First-principles data

With HSE06, we obtain for Co₅Ni (#123) a volume of the conventional unit cell (6 atoms) of 67.82 Å³.
With r2SCAN+D3(BJ), we obtain for ordered CaGa₁.₅Al₀.₅ (#8) a cell volume V of 250.0 Å³ and a number of atoms in the cell of 12.
With r2SCAN, we obtain for SrLa₃SbSe₄ (#36) a unit cell volume of 1176 Å³ and a number of formula units Z of 4.
With PET-OMAD-S (machine-learned potential), we obtain for VSi (#198) a cell volume (8 atoms) of 103.6 Å³.
With r2SCAN+rVV10, we obtain for KTaVCl₇ (#131) a cell volume V of 473.2 Å³ and a number of formula units Z of 2.
With r2SCAN, we obtain for Pt₇Au (#225) a cell volume V (Z = 4) of 497.0 Å³.
Calculations on PbVO₂(SeO₃)F (#61) with r2SCAN+rVV10 yield a conventional cell volume of 1015 Å³, a number of formula units Z of 8 and a volume per atom of 14.10 Å³.
Calculations on Sc2Pb (P63/mmc) with HSE12+SOC yield a unit-cell volume (6 atoms) of 139.0 Å³ and a volume per atom of 23.17 Å³.